With r2SCAN, we obtain for CaY2Au4Al (space group R-3m) a nearest neighbours (Au–Al) of 2.73 Å, a nearest neighbours (Y–Au) of 2.96 Å and a nearest neighbours (Ca–Au) of 3.03 Å. With r2SCAN, we obtain for Rb4CaZn3F12 (space group Im-3m) a nearest neighbours (Zn–F) of 1.98 Å, a nearest neighbours (Ca–F) of 2.21 Å and a nearest neighbours (Rb–F) of 2.96 Å. Calculations on Ca3Cu3(AsO4)4 (space group P21/c) with r2SCAN+U yield a nearest neighbours (As–O) of 1.66 Å, a nearest neighbours (Cu–O) of 1.90 Å and a nearest neighbours (Ca–O) of 2.28 Å. Calculations on NaTaCl6 (sodium hexachlorotantalate) (space group P21/c) with r2SCAN+rVV10 yield a nearest neighbours (Ta–Cl) of 2.27 Å and a nearest neighbours (Na–Cl) of 2.75 Å. Calculations on Sc6NiRu (space group I4/mmm) with r2SCAN yield a nearest neighbours (Sc–Ni) of 2.76 Å, a nearest neighbours (Sc–Ru) of 2.76 Å and a nearest neighbours (Sc–Sc) of 3.07 Å. With r2SCAN, we obtain for ZrAgZn2 (space group Cmcm) a nearest neighbours (Zn–Zn) of 2.45 Å, a nearest neighbours (Ag–Zn) of 2.60 Å and a nearest neighbours (Zr–Ag) of 2.88 Å. Calculations on NdCrO3 (neodymium orthochromite) (space group Pnma) with r2SCAN+U yield a nearest neighbours (Cr–O) of 1.98 Å and a nearest neighbours (Nd–O) of 2.36 Å. With r2SCAN, we obtain for Cu4Zn (space group I4/m) a nearest neighbours (Cu–Cu) of 2.53 Å and a nearest neighbours (Cu–Zn) of 2.55 Å. With r2SCAN, we obtain for Pd8Sb2P (space group C2/m) a nearest neighbours (Pd–P) of 2.31 Å and a nearest neighbours (Pd–Sb) of 2.65 Å. With r2SCAN, we obtain for YbCmO4 (space group R-3m) a nearest neighbours (Cm–O) of 2.21 Å and a nearest neighbours (Yb–O) of 2.28 Å. Calculations on Li2UNpN4 (space group I-4m2) with r2SCAN yield a nearest neighbours (U–N) of 2.20 Å, a nearest neighbours (Li–N) of 2.22 Å and a nearest neighbours (Np–N) of 2.26 Å. Calculations on L11 PdAg (space group R-3m) with r2SCAN yield a nearest neighbours (Ag–Ag) of 2.82 Å and a nearest neighbours (Pd–Pd) of 2.82 Å. Calculations on Sc5Cu2Al4 (space group Pbam) with r2SCAN yield a nearest neighbours (Cu–Al) of 2.66 Å, a nearest neighbours (Sc–Cu) of 2.66 Å and a nearest neighbours (Sc–Al) of 2.95 Å. With r2SCAN, we obtain for MgZr3Ti2 (space group P4/mmm) a nearest neighbours (Zr–Ti) of 2.99 Å, a nearest neighbours (Mg–Mg) of 3.05 Å and a nearest neighbours (Zr–Zr) of 3.05 Å. With r2SCAN, we obtain for LuPt2Si2 (space group I4/mmm) a nearest neighbours (Si–Si) of 2.29 Å, a nearest neighbours (Pt–Si) of 2.44 Å and a nearest neighbours (Lu–Si) of 3.14 Å. With r2SCAN, we obtain for Ta2Co2InSb (space group I-42d) a nearest neighbours (Co–Sb) of 2.52 Å, a nearest neighbours (Ta–Co) of 2.54 Å and a nearest neighbours (Co–In) of 2.60 Å. With r2SCAN+rVV10, we obtain for CsTlThCl6 (space group P-31c) a nearest neighbours (Th–Cl) of 2.69 Å, a nearest neighbours (Tl–Cl) of 3.20 Å and a nearest neighbours (Cs–Cl) of 3.51 Å. With r2SCAN, we obtain for La2OSeF2 (space group P63/m) a nearest neighbours (La–O) of 2.38 Å, a nearest neighbours (La–F) of 2.49 Å and a nearest neighbours (La–Se) of 3.18 Å. With r2SCAN, we obtain for Sr2Au3ZnSn4 (space group P-4m2) a nearest neighbours (Au–Sn) of 2.68 Å, a nearest neighbours (Zn–Sn) of 2.76 Å and a nearest neighbours (Sr–Sn) of 3.51 Å. Calculations on K2CuU3S8 (space group R3m) with r2SCAN+rVV10 yield a nearest neighbours (Cu–S) of 2.29 Å, a nearest neighbours (U–S) of 2.63 Å and a nearest neighbours (K–S) of 3.02 Å. With r2SCAN+rVV10, we obtain for C8H10K2N2Zn (space group C2/c) a nearest neighbours (N–H) of 1.02 Å, a nearest neighbours (C–H) of 1.07 Å, a nearest neighbours (C–C) of 1.22 Å, a nearest neighbours (Zn–C) of 2.01 Å and a nearest neighbours (K–C) of 2.92 Å. Calculations on LuOsB4 (space group Pbam) with r2SCAN yield a nearest neighbours (B–B) of 1.72 Å, a nearest neighbours (Os–B) of 2.23 Å and a nearest neighbours (Lu–B) of 2.60 Å. Calculations on C10H8I4N2Pd (space group P21/c) with r2SCAN+rVV10 yield a nearest neighbours (H–C) of 1.08 Å, a nearest neighbours (N–C) of 1.34 Å, a nearest neighbours (C–C) of 1.38 Å, a nearest neighbours (N–Pd) of 2.02 Å, a nearest neighbours (C–I) of 2.10 Å and a nearest neighbours (Pd–I) of 2.62 Å. Calculations on Sc2ZrAu4Zn2 (space group Amm2) with r2SCAN yield a nearest neighbours (Au–Zn) of 2.61 Å, a nearest neighbours (Au–Au) of 2.84 Å, a nearest neighbours (Sc–Au) of 2.84 Å and a nearest neighbours (Zr–Au) of 2.89 Å. With r2SCAN+rVV10, we obtain for C18H14F4I2N2S2 (space group P-1) a nearest neighbours (C–H) of 1.08 Å, a nearest neighbours (C–N) of 1.30 Å, a nearest neighbours (C–F) of 1.35 Å, a nearest neighbours (C–C) of 1.38 Å, a nearest neighbours (C–S) of 1.73 Å and a nearest neighbours (C–I) of 2.19 Å. With r2SCAN, we obtain for SrCa2Pd (space group Pnma) a nearest neighbours (Ca–Pd) of 2.97 Å and a nearest neighbours (Sr–Pd) of 3.06 Å. Calculations on LaRhZn11 (space group C2/m) with r2SCAN yield a nearest neighbours (Rh–Zn) of 2.53 Å, a nearest neighbours (Zn–Zn) of 2.53 Å and a nearest neighbours (La–Zn) of 3.20 Å. With r2SCAN, we obtain for LaAuAsO (space group P4/nmm) a nearest neighbours (La–O) of 2.40 Å and a nearest neighbours (Au–As) of 2.64 Å. Calculations on Han purple (BaCuSi2O6) (space group I41/acd) with r2SCAN yield a nearest neighbours (Si–O) of 1.61 Å, a nearest neighbours (Cu–O) of 1.93 Å and a nearest neighbours (Ba–O) of 2.68 Å. With r2SCAN, we obtain for NaAl(AsO4)F (space group C2/c) a nearest neighbours (As–O) of 1.68 Å, a nearest neighbours (Al–F) of 1.84 Å and a nearest neighbours (Na–F) of 2.23 Å. With r2SCAN, we obtain for MgRhBi2 (space group P-3m1) a nearest neighbours (Mg–Rh) of 2.77 Å and a nearest neighbours (Rh–Bi) of 2.82 Å. Calculations on V5Mn6Si (space group Cmmm) with r2SCAN yield a nearest neighbours (V–Mn) of 2.54 Å and a nearest neighbours (Mn–Si) of 2.58 Å.